Calculated properties

We ran TM on CuRh3Al4 [Pmmm] and found that its volume of the conventional unit cell (Z = 1) is 104.9 Å³ and its volume per atom is 13.11 Å³.
When zinc-blende CdSe [F-43m] is calculated with bond-order (force field), the volume of the conventional unit cell is 220.8 Å³ and the number of atoms in the cell is 8.
We ran r²SCAN on iridium silicide (Ir<sub>2</sub>Si) [#225] and found that its volume of the conventional unit cell (12 atoms) is 176.5 Å³.
When CrFe<sub>4</sub>B<sub>2</sub>Si [#140] is calculated with PBEsol, the volume of the conventional unit cell (32 atoms) is 305.6 Å³.
When indium gallium aluminum phosphide (InGa<sub>2</sub>AlP<sub>4</sub>) [#6] is calculated with PBE, the volume of the conventional unit cell is 177.2 Å³ and the number of formula units Z is 1.
When β-Ge<sub>3</sub>N<sub>4</sub> is calculated with PBE+D3(BJ), the volume of the conventional unit cell (14 atoms) is 179.4 Å³.
When CdZnTe2 [R3m] is calculated with r2SCAN+rVV10, the volume of the conventional unit cell (hexagonal axes) is 750.7 Å³ and the number of atoms in the cell is 24.
We ran PBEsol on cobalt tin silicide (CoSnSi) [#216] and found that its volume of the conventional unit cell (12 atoms) is 189.7 Å³.
We ran PBEsol on CdZn<sub>2</sub>SSe<sub>2</sub> [#156] and found that its volume of the conventional unit cell (6 atoms) is 138.6 Å³.
We ran r²SCAN on BaCd<sub>2</sub>(PO<sub>4</sub>)<sub>2</sub> [#148] and found that its volume of the conventional unit cell (hexagonal axes, Z = 3) is 513.2 Å³.
We ran r2SCAN+rVV10 on H<sub>20</sub>Si<sub>17</sub>O<sub>7</sub>F<sub>14</sub> [#1] and found that its volume of the conventional unit cell (Z = 1) is 849.7 Å³ and its volume per atom is 14.65 Å³.
We ran OFR2 on Y2N3 [P-3m1] and found that its volume of the conventional unit cell is 70.25 Å³ and its number of formula units Z is 1.
When cadmium lead selenide (CdPb<sub>4</sub>Se<sub>5</sub>) [#139] is calculated with PBEsol, the volume of the conventional unit cell is 546.5 Å³ and the number of atoms in the cell is 20.
When intermetallic TiNi<sub>4</sub>Al<sub>3</sub> [#139] is calculated with BEEF-vdW, the volume of the conventional unit cell (Z = 2) is 201.0 Å³.
When hafnium vanadium oxide (HfV<sub>2</sub>O<sub>6</sub>) [#136] is calculated with r2SCAN+U, the volume of the conventional unit cell is 192.8 Å³ and the number of atoms in the cell is 18.
We ran r2SCAN+D3(BJ) on Tl<sub>2</sub>Ga<sub>2</sub>Se<sub>3</sub>Te [#160] and found that its volume of the conventional unit cell (hexagonal axes) is 697.5 Å³ and its number of formula units Z is 3.
We ran MACE-MPA-0 (machine-learned potential) on intermetallic Fe<sub>2</sub>CoPtNi<sub>2</sub> [#99] and found that its volume of the conventional unit cell (Z = 1) is 73.34 Å³ and its volume per atom is 12.22 Å³.
We ran r2SCAN+D4 on SCl4 [P2/c] and found that its volume of the conventional unit cell (10 atoms) is 274.2 Å³ and its volume per atom is 27.42 Å³.
We ran BEEF-vdW on CaScSeS [R3m] and found that its volume of the conventional unit cell (hexagonal axes) is 262.9 Å³, its number of atoms in the cell is 12 and its volume per atom is 21.91 Å³.
We ran PBE on erbium iron silicide (Er<sub>6</sub>Fe<sub>16</sub>Si<sub>7</sub>) [#225] and found that its volume of the conventional unit cell is 1605 Å³ and its number of formula units Z is 4.
We ran PBE on Hf<sub>2</sub>GeO<sub>6</sub> [#15] and found that its volume of the conventional unit cell (36 atoms) is 416.5 Å³.
When Hf<sub>3</sub>C<sub>2</sub>N [#139] is calculated with LDA, the volume of the conventional unit cell is 139.1 Å³, the number of atoms in the cell is 12 and the volume per atom is 11.59 Å³.
When TiAl2 [I41/amd] is calculated with PBE, the volume of the conventional unit cell is 382.6 Å³ and the number of formula units Z is 8.
When intermetallic BaIr<sub>2</sub>Ni [#166] is calculated with HSE12s+SOC, the volume of the conventional unit cell (hexagonal axes, 12 atoms) is 274.4 Å³ and the volume per atom is 22.87 Å³.
We ran r²SCAN on intermetallic HoAl [#57] and found that its volume of the conventional unit cell (Z = 8) is 365.9 Å³.
We ran r²SCAN on potassium copper hafnium sulfide (K<sub>2</sub>Cu<sub>2</sub>HfS<sub>4</sub>) [#12] and found that its volume of the conventional unit cell is 370.1 Å³ and its number of atoms in the cell is 18.
When CsBa3 [Fm-3m] is calculated with r2SCAN+rVV10, the volume of the conventional unit cell (Z = 4) is 1132 Å³.
We ran r²SCAN on wurtzite GaN and found that its volume of the conventional unit cell is 45.48 Å³ and its number of formula units Z is 2.
We ran PBEsol on Ta2HgC [P-3m1] and found that its volume of the conventional unit cell is 121.8 Å³ and its number of formula units Z is 2.
We ran r2SCAN+D3(BJ)-ATM on h-W<sub>2</sub>N<sub>3</sub> and found that its volume of the conventional unit cell (Z = 2) is 112.5 Å³.
We ran PW91 on tetragonal WSi2 [I4/mmm] and found that its volume of the conventional unit cell (6 atoms) is 82.46 Å³.
We ran PBEsol on I<sub>2</sub>O<sub>5</sub> [#5] and found that its volume of the conventional unit cell is 205.7 Å³ and its number of atoms in the cell is 14.